DFT results

With r2SCAN, we obtain for europium iron arsenide in I4/mmm, #139 a volumetric mass density of 7.19 g/cc, a formation energy with respect to competing phases of -55 meV per atom, an atomization energy per atom of 4.10 eV per atom and a DOS at the Fermi level of 0.23 per eV per atom.